Simulation summary

We ran LC-ωPBE on GeSi3 (I-42d) (+3% uniaxial strain along [100], other dimensions held) and found that its theoretical band gap is 5.1 eV.
We ran HSE06 on AgZnHgI5 (P1) and found that its theoretical band gap is 2.8 eV.
We ran HSE06 on WPt2Cu (No. 47) (lattice parameters set to WRh2Cu values) and found that its theoretical band gap is 0.0 eV.
We ran HSE06 on RbGeBrF2 (No. 11) and found that its theoretical band gap is 4.7 eV.
We ran HSE06 on ThOsH6 (No. 166) and found that its theoretical band gap is 3.2 eV.
When Cu2IrMg (No. 123) is calculated with HSE03, the theoretical band gap is 0.0 eV.
We ran GW (G0W0 from r2SCAN) on MgZn2S3 (No. 44) and found that its theoretical band gap is 4.2 eV.
We ran HSE06 on Cs3NdHo2Se6 (No. 12) (remark: 4f levels left out) and found that its theoretical band gap is 2.6 eV.
We ran r2SCAN on MnCo4Al3 (No. 47) and found that its theoretical band gap is 0.0 eV.
When the (11-20) surface of CsCaSbCl6 (P312) (10.5 Å film) is calculated with HSE12, the theoretical band gap is 4.5 eV.
We ran HSE06 on Sr3V5O12 (No. 142) and found that its theoretical band gap is 2.0 eV.
We ran PBEsol on a Ta2CN(11-20) slab (No. 156) (8.1 Å slab) and found that its theoretical band gap is 0.0 eV.
We ran HSE06 on Al3GaSe6 (No. 8) (+1.5% biaxial strain parallel to (001)) and found that its theoretical band gap is 3.1 eV.
We ran HSE06 on C26H36Al2Cl6N2 (No. 2) and found that its theoretical band gap is 1.9 eV.
When Cd4BeSeTe4 (No. 160) is calculated with HSE12s, the theoretical band gap is 1.4 eV.
We ran r2SCAN on HfCoSi (No. 63) and found that its theoretical band gap is 0.0 eV.